{"formula": "Fe4NbV", "sg": "F-43m", "xc": "SevenNet-0 (machine-learned potential)", "volume of the unit cell (Z = 4) [Å³]": 292.4}
{"formula": "AlGaB2As4", "sg": "Pmm2", "xc": "PBE", "volume of the unit cell [Å³]": 153.4, "number of formula units Z": 1, "volume per atom [Å³]": 19.18}
{"formula": "PbSnCs2I6", "sg": "P4/mmm", "xc": "optB88-vdW", "volume of the unit cell [Å³]": 512.6, "number of formula units Z": 1}
{"formula": "GaIr2Mo", "sg": "P4/mmm", "xc": "PET-OMat-S (machine-learned potential)", "volume of the unit cell (4 atoms) [Å³]": 58.53}